r2SCAN run on Ir2Ti (#12), (100) slab finished: surface energy = 2.43 J/m2
optB88-vdW run on HfRu2Ti2V2Zr (#115) finished: magnetic moment per atom = 0.00 Bohr magnetons per atom
r2SCAN run on Ba5Ca (P-62m), (10-10) surface, 19.1 Å film (remark: doubtful: the cells may differ in a second way, such as a distortion that only some of them made, so their differences needn't come from the stated change) finished: work function Φ = 2.29 eV
r2SCAN+rVV10 run on CsGdMnTe3 (#63) finished: E_form = -1.32 eV per atom
r2SCAN run on Al5As8Ga3 (#8), neutral native Ga interstitial, periodic cell with 64 atoms finished: maximum host-atom displacement Δr_max = 0.159 Å
r2SCAN with spin-orbit coupling run on GeNi3Y4 (#6) finished: average spin splitting at the Fermi level (r2SCAN) = 13 meV
HSEsol run on MoSiW2 (#40) finished: computed band gap = 0.00 eV
HSE06 + SOC run on K2O4U (#139), valence-band holes finished: maximum power factor divided by relaxation time at 300 K = 17 ×10¹⁰ W/(m K² s), maximum power factor divided by relaxation time at 600 K = 34 ×10¹⁰ W/(m K² s), maximum power factor divided by relaxation time at 900 K = 48 ×10¹⁰ W/(m K² s)
HSE06 run on B6CaO18Sr6Zr (#148), Al-on-Zr substitution (remark: further charges may be stable) finished: acceptor ionization energy (0/1−) = 0.77 eV, acceptor level (0/1−) below Ec = 5.32 eV
r2SCAN run on TbPtSn (P-62m) finished: bulk modulus B0 = 120 GPa
r2SCAN with HSE06 band edges run on MgN2Sn (#122), Li-on-Mg substitution finished: number of unpaired spins in charge state +2 = 1, number of unpaired spins in charge state +1 = 0.00, number of unpaired spins in charge state 0 = 1, number of unpaired spins in charge state -1 = 0.00
PBEsol+DMFT at 600 K run on hematite (Fe2O3), double counting: following, bands: pbesol, kelvin: 600 finished: share of the density of states projected onto magnetic ions at the poorer gap edge in dynamical mean-field theory (0 if there is no gap or a wide band sets it) = 49 %
r2SCAN+rVV10 run on Ag2In2SeTe3 (#5) finished: computed band gap = 0.49 eV
HSE12 run on AlPtY2 (#38) finished: computed band gap = 0.00 eV
r2SCAN run on FeGe2Mn3 (#38), (013) slab finished: surface energy = 1.16 J/m2
r2SCAN+rVV10 run on MgCoTe3 (Pmn21) finished: mass density = 6.45 g/cm³, ΔE vs. competing phases = 53 meV per atom, cohesive energy per atom = 3.34 eV per atom, total DOS at the Fermi energy = 0.19 per eV per atom